Calculated properties

| compound | space group | case | method | remark | lowest plasmon energy ħω_p (highest-conductivity or averaged polarization) [eV] |
|---|---|---|---|---|---|
| CF4MgZr2 | R-3m | - | r2SCAN+rVV10, for the best-conducting or the mean polarisation | - | 2.58 |
| Al11Ta2W2 | C2/m | wavelength: 633, thickness: 10 | r2SCAN, for the best-conducting or the mean polarisation | - | 18.59 |
| Ge2Pd | Pa-3 | - | r2SCAN, for the best-conducting or the mean polarisation | - | 17.69 |
| Au5Ca3P4 | R-3m | - | r2SCAN+rVV10, for the best-conducting or the mean polarisation | - | 13.61 |
| B4HfNb | P6/mmm | - | r2SCAN, for the best-conducting or the mean polarisation | above a zero of ε1 at 2.56 eV that is too damped to count | 22.61 |
| NbMo5 | Cmmm | wavelength: 633, thickness: 10 | r2SCAN, for the best-conducting or the mean polarisation | above a zero of ε1 at 3.12 eV that is too damped to count | 11.13 |
| KSe6Th2 | I4/mmm | - | r2SCAN+rVV10, for the best-conducting or the mean polarisation | - | 9.15 |
| GaLi3Pd | R3m | wavelength: 633, thickness: 10 | PBEsol, for the best-conducting or the mean polarisation | above a zero of ε1 at 4.44 eV that is too damped to count | 12.45 |
| half-Heusler MgPdSb | F-43m | - | r2SCAN, for the best-conducting or the mean polarisation | - | 2.14 |
| AlSiSr | P63/mmc | - | r2SCAN, for the best-conducting or the mean polarisation | above a zero of ε1 at 1.41 eV that is too damped to count | 12.61 |
| Cu8Ge6Li15 | R-3m | wavelength: 633, thickness: 10 | r2SCAN, for the best-conducting or the mean polarisation | - | 2.55 |
| KBaNb2O6 | Fm-3m | - | r2SCAN, for the best-conducting or the mean polarisation | - | 1.76 |
| AgS6Ta3 | P-62m | - | r2SCAN, for the best-conducting or the mean polarisation | - | 1.04 |
| Mn5Si3-type Si3Y5 | - | wavelength: 633, thickness: 10 | r2SCAN, for the best-conducting or the mean polarisation | - | 14.22 |
| B2N2Tl | Pmc21 | - | r2SCAN+rVV10, for the best-conducting or the mean polarisation | - | 3.41 |
| KIr2Sb2 | I4/mmm | - | r2SCAN+rVV10, for the best-conducting or the mean polarisation | - | 0.84 |
| CsKAu | Cmcm | - | r2SCAN, for the best-conducting or the mean polarisation | above a zero of ε1 at 1.09 eV that is too damped to count | 4.72 |
| AcSbTe | I4/mmm | - | r2SCAN, for the best-conducting or the mean polarisation | - | 12.95 |
| Ba2Pt4SSb2 | P-3m1 | wavelength: 633, thickness: 10 | PBEsol, for the best-conducting or the mean polarisation | above a zero of ε1 at 2.41 eV that is too damped to count | 11.32 |
| IrPY | Pnma | - | r2SCAN, for the best-conducting or the mean polarisation | above a zero of ε1 at 0.71 eV that is too damped to count | 18.85 |
| CCd3NSc3 | P3m1 | wavelength: 633, thickness: 10 | PBEsol, for the best-conducting or the mean polarisation | above a zero of ε1 at 7.53 eV that is too damped to count | 11.68 |
| CaLu3Pd4 | Im-3m | - | r2SCAN, for the best-conducting or the mean polarisation | - | 10.98 |
| B2CIr2U | I4/mmm | wavelength: 633, thickness: 10 | r2SCAN, for the best-conducting or the mean polarisation | - | 18.82 |
| Ba4Cd21Te5 | P321 | wavelength: 633, thickness: 10 | r2SCAN+rVV10, for the best-conducting or the mean polarisation | above a zero of ε1 at 1.03 eV that is too damped to count | 10.02 |
| LiSn2 | P4/mmm | - | r2SCAN, for the best-conducting or the mean polarisation | - | 4.28 |
| Ga2LiMg | I4/mmm | - | r2SCAN, for the best-conducting or the mean polarisation | - | 13.32 |
| CdHgMg | I4mm | - | r2SCAN, for the best-conducting or the mean polarisation | - | 8.37 |
| BaMo2N4 | P6322 | wavelength: 555, thickness: 200 | PBEsol, for the best-conducting or the mean polarisation | above a zero of ε1 at 0.28 eV that is too damped to count | 11.70 |
| AlIr2Sc | Fm-3m | wavelength: 633, thickness: 10 | PBEsol, for the best-conducting or the mean polarisation | above a zero of ε1 at 0.16 eV that is too damped to count | 17.08 |
| In2MgTe3 | Immm | wavelength: 1064, thickness: 10 | PBEsol, for the best-conducting or the mean polarisation | - | 1.36 |
| PtSb2Zr6 | P-62m | - | r2SCAN, for the best-conducting or the mean polarisation | - | 17.14 |
| N2SZr3 | P63/mmc | - | r2SCAN+rVV10, for the best-conducting or the mean polarisation | above a zero of ε1 at 0.39 eV that is too damped to count | 15.71 |